crystal, space group, system, theory, remark, result
zinc-blende beryllium telluride, -, -1.2% (110) biaxial strain, vdW-DF3-opt1, -, strain energy 3.025 meV atom⁻¹; mean in-plane normal stress in the tension-positive convention -1.684 GPa
periclase (magnesia), -, boron-nitrogen pair (B_Mg–N_O), HSE06, B_Mg–N_O(+4) has rearranged away from the named sites; B_Mg–N_O(+4) may not be converged; N_O(+4) may not be converged, association energy for Fermi energy at the valence band edge (positive = bound) 3.20 eV
CuNdGe₂, Cmcm, -, r²SCAN, -, shortest Cu–Ge distance 2.36 Å; shortest Nd–Ge distance 3.19 Å
TiHf₃C₂N₂, P4mm, -, MACE-MPA-0 (machine-learned potential), -, lowest q = 0 optical phonon frequency ν_opt (minus sign if imaginary) 101.6 1/cm
SnInBr₃, R-3, -, r²SCAN, -, r2SCAN band gap without spin-orbit coupling 2.55 eV
BaGeSi₃O₉, P-6c2, "substitutional phosphorus on the silicon site, growth conditions giving the lowest defect formation energy", r²SCAN with HSE06 band edges, -, "formation energy (charge +1, Fermi level at VBM) -2.37 eV; formation energy (charge -1, Fermi level at VBM) 7.66 eV"
YScMgGa, F-43m, -, r²SCAN, -, atomic volume 22.3 A^3/atom
AlBP2, P-4m2, -, PBEsol, -, lowest q = 0 optical phonon frequency ν_opt (minus sign if imaginary) 179.6 1/cm
EuBi2O4Br, P4/mmm, at 600 K, r²SCAN, -, lattice thermal conductivity 3.5 W m⁻¹ K⁻¹; isotope-pure lattice thermal conductivity (LTC) 3.5 W m⁻¹ K⁻¹; phonon thermal conductivity κph in grains of size 100 nm 2.9 W m⁻¹ K⁻¹; phonon thermal diffusivity Dph 1.5 mm²/s; volumetric heat capacity at constant volume 2.24 MJ/(m³ K); heat-capacity-weighted anharmonic linewidth (% of frequency) 5.9
Bi₃TeO₉B, P6₃, p-type conduction, r²SCAN + spin-orbit coupling, -, peak thermoelectric power factor per relaxation time at room temperature 9.2 ×10¹⁰ W/(m K² s); peak thermoelectric power factor per relaxation time at 600 K 17 ×10¹⁰ W/(m K² s); peak thermoelectric power factor per relaxation time at 900 K 22 ×10¹⁰ W/(m K² s)
SiS₂ (010)/SrTiO₃ (100) junction, -, -, r²SCAN+rVV10 with HSE06 band edges, -, VBM of SiS₂ relative to SrTiO₃ -0.675 eV; CBM of SiS₂ relative to SrTiO₃ -0.134 eV
ReNbSi, Ima2, "(101)-oriented surface, outermost layer ReSi, subsurface NbRe", r²SCAN, -, electron work function 4.72 eV
C₂₁H₂₅NO₆, P1, -, r²SCAN+rVV10, -, ratio of bulk to shear moduli (K/G) 2.09; vl 3.45 km/s; transverse sound velocity 1.86 km/s; mean sound speed 2.08 km/s; Debye temperature 298 K; minimum lattice thermal conductivity 0.93 W m⁻¹ K⁻¹
Au₂CaO₄, I4₁/a, -, r²SCAN, -, rms thermal displacement of Ca atoms parallel to c at 298 K 0.089 Å; rms displacement of Ca perpendicular to c at 298 K 0.083 Å; rms thermal displacement of Au atoms parallel to c at 298 K 0.058 Å; rms displacement of Au perpendicular to c at 298 K 0.065 Å; rms thermal displacement of O atoms parallel to c at 298 K 0.073 Å; rms displacement of O perpendicular to c at 298 K 0.085 Å
MnMg₂BiO₆, R3, -, r²SCAN, -, shortest Mn–O distance 1.89 Å; shortest Mg–O distance 2.01 Å; shortest Bi–O distance 2.16 Å
NaC₆, P-6m2, -, r²SCAN, -, modulus of rigidity (G) 78 GPa; tensile modulus 189 GPa